| compound | symmetry | case | method | Seebeck coefficient with 10¹⁹ electrons per cm³ at 600 K by AMSET [μV/K] | peak power factor with electrons at 600 K by AMSET [μW/(cm K²)] | peak power factor with electrons at 600 K by AMSET along the best axis [μW/(cm K²)] | ratio of the best axis's peak power factor with electrons at 600 K by AMSET to the worst axis's at that doping | peak figure of merit with electrons at 600 K for an assumed lattice |
|---|---|---|---|---|---|---|---|---|
| Zn₂AuInSn₂Te₈ | P4̄, no. 81 | temperature: 600, bands: hse06, carriers: electrons, doping: 19 | AMSET without the carriers' screening of phonons (r2SCAN's bands fitted to HSE06's, with spin-orbit coupling) | -362 | 23.5 | 32.1 | 4.7 | 0.93 |